Compound & Symmetry & Theory & Remark & Result \\
\hline
SrAl$_2$GeO$_6$ & P$\bar{1}$, no. 2 & r²SCAN & - & magnetic moment per formula unit 0.00 μB \\
Dy$_2$ZrS$_5$ & Pnma, no. 62 & r²SCAN & 4f moments left out & total spin moment 0.00 μB/formula unit \\
ScCo$_2$ & Fd$\bar{3}$m, no. 227 & rVV10 & - & magnetic moment 1.68 μB per formula unit \\
MnU$_2$O$_2$Se$_3$ & I4/mmm, no. 139 & r²SCAN & - & magnetic moment per formula unit 9.00 μB \\
Cu$_2$P$_3$O$_9$ & C2/m, no. 12 & r2SCAN+U & - & magnetic moment 1.00 μB per formula unit \\
IrCu$_5$ & C2/m, no. 12 & r²SCAN & - & magnetic moment 0.40 μB per formula unit \\
Na$_3$Pd$_4$P & P4/mmm, no. 123 & r²SCAN & - & total magnetic moment per formula unit 0.00 μB \\
LaCo$_2$ & R$\bar{3}$m, no. 166 & PBE & - & magnetic moment 0.00 μB per formula unit \\
BaSr2IrO6 & C2/m & LDA & another spin order may be lower & net moment per formula unit 1.98 μB \\
silicon carbide & Pnnm, no. 58 & r²SCAN & - & net magnetic moment 0.00 μB per formula unit \\
In$_7$Te$_8$Cl$_5$ & P1, no. 1 & r2SCAN+rVV10 & - & net moment m per formula unit 0.00 μ_B \\
Fe$_5$PtPdNi & Immm, no. 71 & GAM & another spin order may be lower & net magnetic moment 15.82 μB/formula unit \\
K$_2$VCl$_5$Br & I4mm, no. 107 & vdW-DF2 & another spin order may be lower & net moment 1.00 μB/formula unit \\
NbMoNi6 & Pmm2 & r²SCAN & - & magnetic moment 0.00 μB/formula unit \\
Pd$_5$BiAs & P4/mmm, no. 123 & r²SCAN & - & net moment 0.00 μB/formula unit \\
Sc$_4$OsPt$_3$ & Im$\bar{3}$m, no. 229 & r²SCAN & - & total magnetic moment per formula unit 0.00 μB \\